Calculated properties

With r2SCAN, we obtain for Mg2IrGa (P63/mmc) an E_above_hull of 0.0 meV per atom, a cohesive energy of 3.85 eV/atom, a density of states at the Fermi energy of 0.52 per eV per atom, a Sommerfeld parameter γ from the bare DOS at E_F of 4.84 mJ/(mol K²), a volumetric mass density of 7.42 g/cm³ and a DFT+SOC formation energy of -0.503 eV/atom.
Calculations on Ti6N (P-31m) (+0.5% biaxial strain in the (0001) plane) with PBEsol+DMFT yield a γ_el of 19.124 mJ/(mol K²).
Calculations on SrMgCu2Zn (Imm2) with r2SCAN yield an E_above_hull of 113 meV per atom, a cohesive energy of 2.60 eV/atom, a density of states at the Fermi energy of 0.49 per eV per atom, a Sommerfeld parameter γ from the bare DOS at E_F of 5.80 mJ/(mol K²) and a volumetric mass density of 5.02 g/cm³.
Calculations on Y5Rh2Ge (I4/mcm) with r2SCAN yield an E_above_hull of 58 meV per atom, a cohesive energy of 5.16 eV/atom, a density of states at the Fermi energy of 0.88 per eV per atom, a Sommerfeld parameter γ from the bare DOS at E_F of 16.56 mJ/(mol K²) and a volumetric mass density of 6.24 g/cm³.